With r2SCAN+rVV10 shifted to the HSE06 gap, we obtain for TeSe2 (C2) a long-wavelength refractive index of 3.85, an ε∞ of 14.8, a RI at 589 nm of 4.54, a birefringence Δn at long wavelengths of 0.815, a birefringence at 589 nm of 1.187 and a threshold energy for direct absorption of 1 per micrometer of 1.26 eV.

Calculations on Rb3PuBr6 (P21/c) with r2SCAN+rVV10 shifted to the HSE06 gap yield a long-wavelength refractive index of 1.63, an ε∞ of 2.66, a RI at 589 nm of 1.65, a birefringence Δn at long wavelengths of 0.007, a birefringence at 589 nm of 0.007 and a reciprocal dispersive power of 47.

With r2SCAN+U shifted to the HSE06 gap, we obtain for Sr3TiMo2O9 (C2) a long-wavelength refractive index of 2.62, an ε∞ of 6.87, a birefringence Δn at long wavelengths of 0.415, a birefringence at 589 nm of 1.377 and a threshold energy for direct absorption of 1 per micrometer of 1.61 eV.

Calculations on orthorhombic B3O9Rb3Y2 (Pna2_1, no. 33) with r2SCAN shifted to the HSE06 gap yield a long-wavelength refractive index of 1.66, an ε∞ of 2.77, a RI at 589 nm of 1.68, a birefringence Δn at long wavelengths of 0.026, a birefringence at 589 nm of 0.027 and a reciprocal dispersive power of 58.

With r2SCAN shifted to the HSE06 gap, we obtain for triclinic F6Fr2O2 (P1, no. 1) a long-wavelength refractive index of 1.82, an ε∞ of 3.31, a RI at 589 nm of 1.98, a birefringence Δn at long wavelengths of 0.601, a birefringence at 589 nm of 0.787 and a reciprocal dispersive power of 5.1.

Calculations on triclinic C9H16B9NO (P-1, no. 2) with r2SCAN+rVV10 shifted to the HSE06 gap yield a long-wavelength refractive index of 1.83, an ε∞ of 3.37, a RI at 589 nm of 1.88, a birefringence Δn at long wavelengths of 0.248, a birefringence at 589 nm of 0.293 and a reciprocal dispersive power of 24.

Calculations on monoclinic Ca4RaTe5 (C2/m, no. 12) with r2SCAN shifted to the HSE06 gap + spin-orbit coupling yield a long-wavelength refractive index of 2.41, an ε∞ of 5.82, a RI at 589 nm of 2.61, a birefringence Δn at long wavelengths of 0.010, a birefringence at 589 nm of 0.019 and a threshold energy for direct absorption of 1 per micrometer of 2.81 eV.

Calculations on SrGa12O19 (P63/mmc) with r2SCAN shifted to the HSE06 gap yield a long-wavelength refractive index of 1.89, an ε∞ of 3.57, a RI at 589 nm of 1.92, a birefringence Δn at long wavelengths of 0.013, a birefringence at 589 nm of 0.011 and a reciprocal dispersive power of 44.

Calculations on FeIn2Cl8 (C2/m) with r2SCAN+U+rVV10 shifted to the HSE06 gap yield a long-wavelength refractive index of 1.77, an ε∞ of 3.13, a RI at 589 nm of 1.81, a birefringence Δn at long wavelengths of 0.085, a birefringence at 589 nm of 0.096 and a reciprocal dispersive power of 27.

Calculations on monoclinic C6H13CdNO9 (P2_1, no. 4) with r2SCAN+rVV10 shifted to the HSE06 gap yield a long-wavelength refractive index of 1.60, an ε∞ of 2.55, a RI at 589 nm of 1.61, a birefringence Δn at long wavelengths of 0.037, a birefringence at 589 nm of 0.039 and a reciprocal dispersive power of 61.

With r2SCAN shifted to the HSE06 gap, we obtain for orthorhombic HO6PRbV (Pbca, no. 61) a long-wavelength refractive index of 1.78, an ε∞ of 3.17, a RI at 589 nm of 1.83, a birefringence Δn at long wavelengths of 0.167, a birefringence at 589 nm of 0.202 and a reciprocal dispersive power of 21.

With r2SCAN+rVV10 shifted to the HSE06 gap, we obtain for monoclinic C8H4N8 (P2_1, no. 4) a long-wavelength refractive index of 1.92, an ε∞ of 3.68, a RI at 589 nm of 2.00, a birefringence Δn at long wavelengths of 0.339, a birefringence at 589 nm of 0.389 and a reciprocal dispersive power of 15.